| compound | space group | method | resistivity times mean free path along worst axis [×10⁻¹⁶ Ω m²] |
|---|---|---|---|
| CoRh6Ga | C2/m | r²SCAN | 20.9 |
| monoclinic ScHfNiSi₂ | No. 12 | r²SCAN | 24.6 |